| Compound | Space group | Method | Result |
|---|---|---|---|
| Ba2RhO3F | P4/nmm | DFT (r2SCAN) | first moment of the normalized phonon density of states 238 cm-1; ΘD from the first moment of the phonon DOS 457 K; widest gap in the phonon density of states 41 cm-1; ZPVE 44.3 meV per atom; heat capacity per unit mass at constant volume and 298 K 0.343 J/(g K) |
| Nb₃SBr₇ | #156 | DFT (r2SCAN) | ordinary refractive index 2.639; refractive index nc (E ∥ c) 2.216 |
| TlCuRhBr₆ (thallium copper rhodium bromide) | #5 | r2SCAN+rVV10 shifted to the HSE06 gap | calculated absorption threshold measured from the band-gap energy 0.04 eV; energy at which direct absorption first reaches 10 per micrometre 1.47 eV; α at 589 nm (direct transitions only) 8.5 per μm; ideal solar cell efficiency for a 0.5 μm thick absorber with direct absorption only 31.7 % |
| CsRe₃O₆F₁₀ | #2 | DFT (r2SCAN) | me* along [101̄] 12 m_e |